Calculations on zinc-blende beryllium telluride with r²SCAN+D4 yield a K0 of 61 GPa. Measurements on it find a bulk modulus of 66.8 GPa. Calculations on scandium zirconate (Sc4Zr3O12) (P1) with DFT-r2SCAN yield a rate of change of the band gap with pressure of 10.2 meV/GPa, a computed ∂Eg/∂(ln V) of -1.97 eV, a computed derivative of the smallest direct gap with respect to ln V of -2.51 eV and a hydrostatic bulk modulus of 194 GPa. Calculations on a (10-10) film of Mn2AlO6 (~8 Å thick, indexed on the ordered crystal's axes, outermost Mn replaced by Cr) with DFT (LDA) yield a computed energy gap of 0.8 eV. With DFT-r2SCAN, we obtain for ScPtSi (P-6m2) a formation energy of -1.2 eV/atom.